r2SCAN+rVV10 gives Tl₃Mg₂Br₇ (Cmmm) a V/N of 30 Å³ per atom. HSE06 hybrid DFT gives Rb3KN4F2 (Cm) a formation energy from the elements of -1.0 eV atom⁻¹. AM05 gives MnSnF₆ (Fm3̄m) (remark: not the ground state; without LO-TO splitting) an ω_max(Γ) of 518 cm⁻¹. r2SCAN meta-GGA predicts that Sc3Ru3Sn2Si (P-62m) has a 5p orbital population per Sn atom (occupied states) of 3.1, an occupied Sn 5p band centre relative to E_F of -2.94 eV, a 3p orbital population per Si atom (occupied states) of 2.8 and an occupied Si 3p band centre relative to E_F of -4.26 eV.